cubic Co2FeSc [Fm-3m, no. 225] by Meep, on r²SCAN -> wire-grid extinction ratio at 248 nm 32.4 dB, wire-grid transmittance at 248 nm 50 %
hexagonal Al3BC3 [P63/mmc, no. 194] by Meep, on r²SCAN with the gap of HSE06 -> wire-grid extinction ratio at 248 nm 29.9 dB, wire-grid transmittance at 248 nm 32 %
orthorhombic InAgTeSe [I212121, no. 24] by Meep, on r²SCAN+rVV10 with the gap of HSE06 -> wire-grid extinction ratio at 248 nm 52.1 dB, wire-grid transmittance at 248 nm 42 %
tetragonal MnCuSr2O3S [P4/nmm, no. 129] by Meep, on r²SCAN -> wire-grid extinction ratio at 248 nm 19.3 dB, wire-grid transmittance at 248 nm 53 %